DFT results

LuTl3I6 (#5) was studied in DFT (r2SCAN), where its magnetic moment per formula unit equals 0.00 μB.
Mo2SnBa2N4 (#71) was studied in DFT (r2SCAN), where its total magnetic moment equals 0.00 μB/formula unit.
Mg2TeS (I-42d) was studied in r²SCAN+rVV10, where its magnetic moment equals 0.00 μB/formula unit.
Within DFT (r2SCAN), PtCoP (#129) is found to have a net magnetic moment of 0.00 μB/formula unit.
Within DFT-PBEsol, RuTlCs2F6 (#225) is found to have a total spin moment of 1.0 μB per formula unit.
Al2GeO5 (#15) was studied in DFT (r2SCAN), where its magnetic moment per formula unit equals 0.00 μB.
PaScS4 (#12) was studied in rev-vdW-DF2, where its magnetic moment equals 0.00 μB/formula unit.
Within optB86b-vdW, Ge3SiS8 (P21/m) is found to have a magnetic moment per formula unit of 0.00 μB.
BaSi7P10 (#1) was studied in DFT (r2SCAN), where its total magnetic moment equals 0.00 μB per formula unit.
Within DFT (r2SCAN), MgCs4Br6 (#167) is found to have a total magnetic moment of 0.00 μB per formula unit.
CuNaI2 (#122) was studied in DFT (r2SCAN), where its total magnetic moment equals 0.00 μB/formula unit.
Within MS2, A-type dicerium trioxide (remark: in its own antiferromagnetic order) is found to have a total magnetic moment per formula unit of 0.00 μB.
CeGeOSe2 (#11) was studied in DFT (r2SCAN), where its magnetic moment per formula unit equals 0.42 μB.
CuZrAs2 (#129) was studied in DFT-PBE, where its magnetic moment equals 0.00 μB per formula unit.
Tc2TiN4 (#58) was studied in DFT (r2SCAN) (remark: the magnetic order is undecided), where its net magnetic moment equals 0.00 μB per formula unit.
Fe2MnGe2 (#57) was studied in DFT-PBE (remark: another spin order may be lower), where its total magnetic moment per formula unit equals 5.69 μB.